orthorhombic ordered Si0.5Ge0.5 (Imm2) / LDA / cell volume: 177.1 Å³ / number of atoms in the cell: 8
rhombohedral Tl6Ba (R-3) / r2SCAN / cell volume (hexagonal axes, Z = 3): 669.7 Å³ / volume per atom: 31.89 Å³
BaGa3Sn (I4mm) / PET-OMAD-S (machine-learned potential) / cell volume: 243.1 Å³ / number of atoms in the cell: 10
monoclinic TcRuBr2Cl4 (C2/m) / r²SCAN+rVV10 / cell volume: 394.6 Å³ / number of formula units Z: 2 / volume per atom: 24.66 Å³